* tetragonal SrFe2AsP [I4mm]: r2SCAN total magnetic moment 0.00 μB/formula unit
* tetragonal Nd2CoO4 [I4/mmm]: HSE06 (remark: 4f moments left out) total magnetic moment 0.00 μB per formula unit
* tetragonal MoPt9Zn2 [P4/mmm]: r2SCAN magnetic moment per formula unit 0.39 μB
* Hf2Ge2SbTe [P4mm]: r2SCAN total magnetic moment 0.00 μB per formula unit
* tetragonal Ni3Cu4Zn [P4/mmm]: r2SCAN net magnetic moment 0.00 μB/formula unit
* rhombohedral Nb2CCl2 [R-3m]: r2SCAN+D3 magnetic moment 0.00 μB per formula unit
* hexagonal AgHgNO3 [P-6m2]: HSE06+D3 total magnetic moment 0.00 μB/formula unit
* monoclinic GdS2 [P21/c]: HSE06 (remark: other calculations of this phase find no net moment) total spin moment per formula unit 7.00 μB